Sr3Mg2Al7 (space group R-3m) / r²SCAN / reflectivity at 450 nm 63 % / reflectivity at 550 nm 64 % / reflectivity at 633 nm 62 % / reflectivity at 650 nm 62 %
PuTc2Ge2C (space group P4/mmm) / r²SCAN / reflectivity at 450 nm 46 % / reflectivity at 550 nm 51 % / reflectivity at 633 nm 51 % / reflectivity at 650 nm 51 %
Y2PdAu (space group Amm2) / r²SCAN / reflectivity at 450 nm 45 % / reflectivity at 550 nm 51 % / reflectivity at 633 nm 53 % / reflectivity at 650 nm 55 %
Fe2Rh4ZnGa (space group P4/mmm) / r²SCAN / reflectivity at 450 nm 62 % / reflectivity at 550 nm 59 % / reflectivity at 633 nm 57 % / reflectivity at 650 nm 57 %
YPd9Bi2 (space group P4/mmm) / r²SCAN / reflectivity at 450 nm 57 % / reflectivity at 550 nm 61 % / reflectivity at 633 nm 61 % / reflectivity at 650 nm 61 %
Y3Cu2Sn4 (space group C2/m) / r²SCAN / reflectivity at 450 nm 46 % / reflectivity at 550 nm 49 % / reflectivity at 633 nm 50 % / reflectivity at 650 nm 51 %
YRu2RhGa4 (space group R-3m) / r²SCAN / reflectivity at 450 nm 47 % / reflectivity at 550 nm 53 % / reflectivity at 633 nm 53 % / reflectivity at 650 nm 53 %
V2CrNi (space group P4/mmm) / r²SCAN / reflectivity at 450 nm 60 % / reflectivity at 550 nm 54 % / reflectivity at 633 nm 54 % / reflectivity at 650 nm 54 %
Y3Ag5Zn6 (space group Immm) / r²SCAN / reflectivity at 450 nm 58 % / reflectivity at 550 nm 64 % / reflectivity at 633 nm 69 % / reflectivity at 650 nm 71 %
Sc4Co2CuGa (space group R-3m) / r²SCAN / reflectivity at 450 nm 41 % / reflectivity at 550 nm 46 % / reflectivity at 633 nm 48 % / reflectivity at 650 nm 47 %
Y2RhSb (space group P2_1/m) / r²SCAN / reflectivity at 450 nm 46 % / reflectivity at 550 nm 46 % / reflectivity at 633 nm 49 % / reflectivity at 650 nm 49 %
Zr3Pd4Cu2 (space group C2/m) / r²SCAN / reflectivity at 450 nm 48 % / reflectivity at 550 nm 48 % / reflectivity at 633 nm 48 % / reflectivity at 650 nm 47 %
Ca3Ni2Cu2Sb4 (space group P-3m1) / r²SCAN / reflectivity at 450 nm 41 % / reflectivity at 550 nm 36 % / reflectivity at 633 nm 28 % / reflectivity at 650 nm 30 %
Ag5Au4Zn2 (space group P2/m) / r²SCAN / reflectivity at 450 nm 65 % / reflectivity at 550 nm 74 % / reflectivity at 633 nm 81 % / reflectivity at 650 nm 82 %
Y2CuAs2 (space group P63/mmc) / r²SCAN / reflectivity at 450 nm 38 % / reflectivity at 550 nm 49 % / reflectivity at 633 nm 47 % / reflectivity at 650 nm 48 %
Ca4Zn3 (space group R-3m) / r²SCAN / reflectivity at 450 nm 48 % / reflectivity at 550 nm 61 % / reflectivity at 633 nm 67 % / reflectivity at 650 nm 69 %
MgTi2Rh3 (space group P4/mmm) / r²SCAN / reflectivity at 450 nm 48 % / reflectivity at 550 nm 46 % / reflectivity at 633 nm 47 % / reflectivity at 650 nm 48 %
CaMgZnGa (space group F-43m) / r²SCAN / reflectivity at 450 nm 68 % / reflectivity at 550 nm 79 % / reflectivity at 633 nm 79 % / reflectivity at 650 nm 78 %
La2SbP (space group R-3m) / r2SCAN+rVV10 / reflectivity at 450 nm 37 % / reflectivity at 550 nm 31 % / reflectivity at 633 nm 32 % / reflectivity at 650 nm 33 %
Ca2MgAu3Al4 (space group P-4m2) / r²SCAN / reflectivity at 450 nm 45 % / reflectivity at 550 nm 58 % / reflectivity at 633 nm 69 % / reflectivity at 650 nm 70 %
Ti3Rh4Cu (space group R-3m) / r²SCAN / reflectivity at 450 nm 58 % / reflectivity at 550 nm 52 % / reflectivity at 633 nm 49 % / reflectivity at 650 nm 49 %
Sc4HfP5 (space group Immm) / r²SCAN / reflectivity at 450 nm 40 % / reflectivity at 550 nm 41 % / reflectivity at 633 nm 38 % / reflectivity at 650 nm 38 %
antiperovskite Ce3AlN (space group Pm-3m) / r²SCAN / reflectivity at 450 nm 40 % / reflectivity at 550 nm 56 % / reflectivity at 633 nm 59 % / reflectivity at 650 nm 59 %
Y8PdGa2 (space group C2/m) / r²SCAN / reflectivity at 450 nm 46 % / reflectivity at 550 nm 52 % / reflectivity at 633 nm 55 % / reflectivity at 650 nm 55 %
La2MgNi3Ga4 (space group P-4m2) / r²SCAN / reflectivity at 450 nm 50 % / reflectivity at 550 nm 52 % / reflectivity at 633 nm 60 % / reflectivity at 650 nm 60 %
Zr4Zn3Al (space group P4/mmm) / r²SCAN / reflectivity at 450 nm 54 % / reflectivity at 550 nm 50 % / reflectivity at 633 nm 53 % / reflectivity at 650 nm 54 %
La2TiPt3Ge4 (space group P-4m2) / r²SCAN / reflectivity at 450 nm 44 % / reflectivity at 550 nm 51 % / reflectivity at 633 nm 54 % / reflectivity at 650 nm 55 %
SrAg6Ge2 (space group P4/mmm) / r²SCAN / reflectivity at 450 nm 59 % / reflectivity at 550 nm 59 % / reflectivity at 633 nm 60 % / reflectivity at 650 nm 60 %
Sc3AuSi3 (space group C2/m) / r²SCAN / reflectivity at 450 nm 48 % / reflectivity at 550 nm 48 % / reflectivity at 633 nm 46 % / reflectivity at 650 nm 46 %
YNiGa4 (space group Cmcm) / r²SCAN / reflectivity at 450 nm 60 % / reflectivity at 550 nm 59 % / reflectivity at 633 nm 61 % / reflectivity at 650 nm 62 %
BaRh2Sn2 (space group Fddd) / r²SCAN / reflectivity at 450 nm 41 % / reflectivity at 550 nm 41 % / reflectivity at 633 nm 43 % / reflectivity at 650 nm 44 %
Ca4Pd2Pt (space group R-3m) / r²SCAN / reflectivity at 450 nm 53 % / reflectivity at 550 nm 60 % / reflectivity at 633 nm 58 % / reflectivity at 650 nm 57 %